When LaCoNb2N4 (Cmcm, no. 63) is calculated with r2SCAN, the net magnetic moment μ is 0.0 Bohr magnetons per atom.
When Ti3SiCN (P-3m1, no. 164) is calculated with r2SCAN, the R(450 nm) is 48 %, the R(550 nm) is 52 %, the R(633 nm) is 57 % and the R(650 nm) is 58 %.